Computed values

With the bands' velocities (r²SCAN, with PBEsol's spin-orbit correction), we obtain for C₃Hf₄O in No. 65 a ħω_p (r2SCAN, incl. any SOC correction) of 5.19 eV.